Simulation summary

Formula, Space group, Theory, Result
CaTiO3(100)/Co(0001) interface, -, r2SCAN+rVV10, equilibrium interface separation d_eq 1.46 Å
In2Te, Fmm2, DFT-r2SCAN, density of states N(E) averaged over approximately E_F ± 0.2 eV 0.286 states/eV per atom; average band velocity magnitude at E_F 6.974 10⁵ m/s
AuBa2, P-3m1, r2SCAN+rVV10, compression modulus 14 GPa
Cd2Zn3BeS4Se2, P1, DFT-PBEsol, V/N 20.8 A^3/atom